Calculated properties

As2 K2 Rb2 Zn1 in R-3m, #166 | r²SCAN+rVV10 | mean Bader charge (Rb) 0.72 e | mean Bader charge (K) 0.76 e | mean Bader charge (Zn) 0.04 e | mean Bader charge (As) -1.50 e
La4 Ni1 Sb1 in P21/m, #11 | DFT (r2SCAN) | mean Bader charge (La) 0.90 e | mean Bader charge (Ni) -1.81 e | mean Bader charge (Sb) -1.80 e
ZrSe2S in P21/m | r²SCAN+rVV10 | mean Bader charge (Zr) 2.01 e | mean Bader charge (Se) -0.67 e | mean Bader charge (S) -0.66 e
LiP4N7 in Pmn21 | DFT (r2SCAN) | mean Bader charge (Li) 0.91 e | mean Bader charge (P) 3.63 e | mean Bader charge (N) -2.21 e
CrPSe2S2 in C2/m | r²SCAN+rVV10 | mean Bader charge (Cr) 1.30 e | mean Bader charge (P) 1.09 e | mean Bader charge (Se) -0.44 e | mean Bader charge (S) -0.75 e
B1 Sn3 Ti5 in P63/mcm, #193 | DFT (r2SCAN) | mean Bader charge (Ti) 1.19 e | mean Bader charge (Sn) -1.41 e | mean Bader charge (B) -1.70 e
Fe3 Nb1 Ti2 in P4/mmm, #123 | DFT (r2SCAN) | mean Bader charge (Ti) 1.21 e | mean Bader charge (Nb) 0.77 e | mean Bader charge (Fe) -1.07 e
Mn1 Ti3 in Immm, #71 | DFT (r2SCAN) | mean Bader charge (Ti) 0.66 e | mean Bader charge (Mn) -1.99 e